Simulation summary

We ran r2SCAN on B6O (Cmcm) and found that its electron density of states mass is 0.35 m_e, its effective density of conduction states at 300 K is 5.2e+18 per cm³, its distance to the next conduction band is 1.73 eV, its hole mass is 0.59 m_e, its hole density of states mass is 0.97 m_e and its effective density of valence states at 300 K is 2.4e+19 per cm³.

We ran r2SCAN on Ca₂Na₃O₆Zr (C2/m) and found that its electrons per atom (filled shells, Zr 4d) is 1.8, its band centre from the Fermi level (filled shells, Zr 4d) is -2.18 eV, its electrons per atom (filled shells, O 2p) is 5.1 and its band centre from the Fermi level (filled shells, O 2p) is -1.18 eV.

We ran r2SCAN on Chevrel-phase Mo₃Se₄ (600 K) (remark: metallic, and in good metals electrons carry most of the heat; the lattice part leaves out scattering by electrons, so may be too high) and found that its lattice thermal conductivity is 1.8 W/(m K), its isotopically pure lattice thermal conductivity is 1.8 W/(m K), its lattice thermal conductivity in 100 nm grains is 1.3 W/(m K), its lattice thermal diffusivity is 0.99 mm²/s, its isochoric heat capacity is 1.84 MJ/(m³ K) and its heat capacity weighted anharmonic linewidth percent of frequency is 3.8.

We ran r2SCAN+U shifted to the HSE06 gap on NaWF6 (C2/m) and found that its refractive index at long wavelengths is 1.47, its electronic permittivity is 2.16, its refractive index at 589 nm is 1.49, its birefringence at long wavelengths is 0.011, its birefringence at 589 nm is 0.015 and its onset of direct absorption at 1 per μm is 6.11 eV.

When the (10-1) face of BiO₉Ta₃ (P2₁/m) (terminated by Bi over 2 O, from the bulk band edges) is calculated with r2SCAN, the surface ionization energy is 6.66 eV.

We ran r2SCAN on GaGe₂La₄ (I-42d) and found that its electrons per atom (filled shells, Ga 4p) is 2.2, its band centre from the Fermi level (filled shells, Ga 4p) is -0.78 eV, its electrons per atom (filled shells, Ge 4s) is 1.4, its band centre from the Fermi level (filled shells, Ge 4s) is -7.53 eV, its electrons per atom (filled shells, Ge 4p) is 3.0 and its band centre from the Fermi level (filled shells, Ge 4p) is -1.36 eV.

We ran r2SCAN+DMFT at 600 K with a fixed double counting, paramagnetic on Al₇Fe₅Ho (Imm2) (remark: 4f levels left out; 4f moments left out) and found that its paramagnet's gap by DMFT is 0.0 eV, its instantaneous local moment by DMFT is 2.131 μB and its lasting local moment by DMFT is 1.43 μB.

When the BaTiO₃/NaTaₓNb₁₋ₓO₃ (x = 0.5) heterojunction, (001) orientation, at the in-plane lattice constant of La₀.₅Bi₀.₅GaO₃ is calculated with a dielectric-dependent hybrid with spin–orbit coupling, the hole barrier from the first layer into the second is 0.557 eV, the computed first layer's gap is 3.201 eV and the computed second layer's gap is 3.949 eV.

When MnBAs2O8 (C2) is calculated with HSE06, the computed least direct gap is 4.47 eV, the density is 3.63 g/cm³ and the energy above competing phases is 68 meV/atom.

When I₆LiPb₂Tl (R3) is calculated with r2SCAN+rVV10, the energy of formation is -0.81 eV/atom.

We ran r2SCAN+U on F₂Ni₂O₃Se (Pnma) and found that its volume is 11.7 Å³/atom.

We ran r2SCAN+rVV10 on VH₂ (111) on Ag₂BaS₂ (0001) (remark: this method failed a lab check: work of separation) and found that its work of separation is 0.78 J/m².